Mg7Li in P-6m2; r2SCAN; volume of the conventional unit cell (8 atoms): 177.2 Å³
ZnCdTe2 in P3m1; SevenNet-0 (machine-learned potential); volume of the conventional unit cell: 131.5 Å³; number of formula units Z: 1; volume per atom: 32.87 Å³
AlCoPtMn in F-43m; HSE12s; cell volume V (16 atoms): 226.8 Å³
VCoS2 in Pnma; r2SCAN; volume of the conventional unit cell: 245.9 Å³; number of formula units Z: 4
Tl2Pb7S10 in P-3m1; r2SCAN; unit cell volume: 519.6 Å³; number of atoms in the cell: 19
InNa2H5 in P4/mmm; SCAN; cell volume: 115.9 Å³; number of formula units Z: 1; volume per atom: 14.48 Å³
AgCo in P-3m1; PBE; conventional cell volume (Z = 2): 57.90 Å³
InCuBiSe4 in C2/m; r2SCAN+rVV10; cell volume V (28 atoms): 743.1 Å³
PtCoSc2 in P4/mmm; r2SCAN; cell volume (Z = 1): 66.68 Å³
ScAuTe2 in P-3m1; optB88-vdW; cell volume: 106.4 Å³; number of atoms in the cell: 4
8H-ZnS; PBEsol+D3(BJ); unit-cell volume (Z = 8): 298.8 Å³; volume per atom: 18.68 Å³
GaIn5Se6 in Cm; PET-MAD-S 1.6+D3(BJ) (machine-learned potential); unit cell volume (24 atoms): 683.0 Å³
C2H8IN in C2/m; HSE06+D3(BJ); conventional cell volume: 531.0 Å³; number of formula units Z: 4
VTeF in P4_2/mmc; r2SCAN+rVV10; conventional cell volume: 118.7 Å³; number of atoms in the cell: 6
AlCdPSe in R3m; PBEsol; cell volume (hexagonal axes): 283.3 Å³; number of atoms in the cell: 12
Nb2TaN3 in Pmn2_1; PET-OMAD-S (machine-learned potential); unit cell volume: 127.9 Å³; number of formula units Z: 2; volume per atom: 10.66 Å³
PbSnBa2O6 in P4/mmm; PBE+D3; cell volume V: 154.6 Å³; number of atoms in the cell: 10
Pb2V2O11Se2 in P-1; r2SCAN+D4; unit cell volume: 475.7 Å³; number of atoms in the cell: 34
AcMgSiBr in R-3m; r2SCAN+D3(BJ); unit cell volume (hexagonal axes): 731.3 Å³; number of atoms in the cell: 24; volume per atom: 30.47 Å³
BP in P6_3/mmc; LDA; unit cell volume: 61.59 Å³; number of atoms in the cell: 4; volume per atom: 15.40 Å³
Cd4TeSe3 in P-43m; PBEsol; conventional cell volume: 237.4 Å³; number of formula units Z: 1
TlMoBr6 in Fm-3m; WC; volume of the unit cell: 1476 Å³; number of atoms in the cell: 32; volume per atom: 46.14 Å³
AlSi2B2O6N2H in C2; r2SCAN; cell volume V (Z = 4): 581.3 Å³; volume per atom: 10.38 Å³
RuCrBr6 in P2/m; r2SCAN+U+rVV10; volume of the unit cell (16 atoms): 425.0 Å³